Ta7Ir6 [R-3m] by r²SCAN → electronic density of states N(E_F) with SO coupling 0.66 per eV per atom, atomisation energy per atom including spin-orbit effects 7.59 eV atom⁻¹
LaAu2Al4Si [P4/nmm] by r²SCAN → electronic density of states N(E_F) with SO coupling 0.19 per eV per atom
BaMgSb2 [I4/mmm] by r²SCAN+rVV10 → electronic density of states N(E_F) with SO coupling 0.18 per eV per atom
Ba6Au3Bi [P2_1/m] by r²SCAN → electronic density of states N(E_F) with SO coupling 0.55 per eV per atom
MnSbTe [P2_1/c] by r²SCAN+rVV10 → electronic density of states N(E_F) with SO coupling 0.26 per eV per atom
Hf4NbRh3 [Pmmm] by r²SCAN → electronic density of states N(E_F) with SO coupling 0.59 per eV per atom, atomisation energy per atom including spin-orbit effects 6.46 eV atom⁻¹
Mg2RhAu5 [Pbam] by r²SCAN → electronic density of states N(E_F) with SO coupling 0.19 per eV per atom
Pd2AgAu3 [P4/mmm] by r²SCAN → electronic density of states N(E_F) with SO coupling 0.40 per eV per atom
Ta5Ru6Sn [P2/m] by r²SCAN → electronic density of states N(E_F) with SO coupling 0.54 per eV per atom
La6Ge3TeSe2 [C2/m] by r²SCAN+rVV10 → electronic density of states N(E_F) with SO coupling 0.13 per eV per atom
In2Ta3Se6 [P-6m2] by r²SCAN+rVV10 → electronic density of states N(E_F) with SO coupling 0.32 per eV per atom
Ba2Pt2In3Sn [Cm] by r²SCAN → electronic density of states N(E_F) with SO coupling 0.51 per eV per atom
Ni5Pt3 [Cmmm] by r²SCAN → electronic density of states N(E_F) with SO coupling 1.26 per eV per atom, atomisation energy per atom including spin-orbit effects 4.87 eV atom⁻¹
Ti4Ta2In [C2/m] by r²SCAN → electronic density of states N(E_F) with SO coupling 0.97 per eV per atom
Sr6IrZn [C2/m] by r²SCAN+rVV10 → electronic density of states N(E_F) with SO coupling 0.72 per eV per atom
MgHfCu2 [P4/mmm] by r²SCAN → electronic density of states N(E_F) with SO coupling 0.46 per eV per atom, atomisation energy per atom including spin-orbit effects 3.97 eV atom⁻¹
Y6Ir2Te3Se [C2/m] by r²SCAN+rVV10 → electronic density of states N(E_F) with SO coupling 0.26 per eV per atom
WFe4Ir [F-43m] by r²SCAN → electronic density of states N(E_F) with SO coupling 0.64 per eV per atom, atomisation energy per atom including spin-orbit effects 5.37 eV atom⁻¹
V12AlSb3 [Pmmm] by r²SCAN → electronic density of states N(E_F) with SO coupling 0.88 per eV per atom
Y3Au4Al7 [C2/m] by r²SCAN → electronic density of states N(E_F) with SO coupling 0.28 per eV per atom
monoclinic ThC2 by r²SCAN → electronic density of states N(E_F) with SO coupling 0.33 per eV per atom